compound	symmetry	system	functional	remark	result	experiment
Sr11Zn4In9	Cmmm	-	r²SCAN	-	nearest-neighbour Zn–In distance 3.07 angstrom; nearest-neighbour Sr–Zn distance 3.14 angstrom; nearest-neighbour Sr–In distance 3.45 angstrom	-
Al5GaSb6	R3, rhombohedral	neutral Va_Al (site 1 of 3), 48-atom supercell, elemental reference states	HSE	doubtful: it includes the strain energy of another functional's geometry	ΔEf 3.48 eV	-
Ga2Pd2Ca	I4/mmm, tetragonal	-	r²SCAN	-	lightness (L*) 87; CIELAB a* -2; CIELAB b* (+ yellow, − blue) 13; CIELAB chroma 13	-
NiMnSb6	C2/m, monoclinic	-	r²SCAN	-	E_f -0.10 eV/atom	-
RhCaBN	P4/nmm, tetragonal	-	r²SCAN	-	R(450 nm) 50 %; R(550 nm) 49 %; R(633 nm) 56 %; R(650 nm) 58 %	-
C13H11BrN2O	P-1, triclinic	-	HSE	-	calculated min. direct gap 3.65 eV; bandgap calculated with spin–orbit coupling (SOC) 3.53 eV	-
Ir3Au2	R-3m	-	r²SCAN	-	rms electron velocity at the Fermi level 5.25 10⁵ m/s; a-axis plasma frequency 6.76 eV; plasma frequency along the b axis 6.76 eV; ωp (E ∥ c) 5.43 eV	-
MnCoKCl5	C2/c, monoclinic	-	HSE	-	calculated min. direct gap 4.25 eV	-
NpFeMgO6	P-31c, trigonal	-	r²SCAN+U shifted to the HSE06 gap	-	refractive index perpendicular to the c axis at 589 nm 2.56; refractive index n in the crystallographic c direction at λ = 589 nm 2.45	-
Xe	Im-3m	+1.2% shear strain between [001] and [110]	HSE06+D3	-	calculated minimum vertical band gap 7.366 eV; strain energy 0.064 meV atom⁻¹; shear component of the stress tensor 0.020 GPa	unstrained Xe (solid, Fm-3m): band gap 9.33 eV
Al3Sc9O2	P-3m1, trigonal	-2.4% axial strain in the [11-20] direction	GGA-PBEsol	doubtful: the average over energy may be far from the value at the Fermi level itself, and can even change the other way	mean density of states in a window of roughly ±0.4 eV centred on EF 0.834 states/eV per atom	-
PbHf5	Cmmm, orthorhombic	in the Nb5Pb lattice	r²SCAN	-	average nearest-neighbor distance ⟨dNN⟩ 2.855 angstrom; Hf-site bond distance averaged over the first neighbor shell 3.069 angstrom	-